DFT results

We ran DFT (r2SCAN) on BaZn2SnSi (I4mm) and found that its nearest neighbours (Zn–Si) is 2.61 Å, its nearest neighbours (Sn–Si) is 2.69 Å and its nearest neighbours (Ba–Zn) is 3.45 Å.